Simulation summary

Within the Bethe-Salpeter equation for an X-ray absorption spectrum (on r2SCAN's bands), RbCuO (I4/mmm) is found to have a X-ray absorption cross section at the first maximum of the oxygen K edge from the Bethe–Salpeter equation of 2.15 Mb.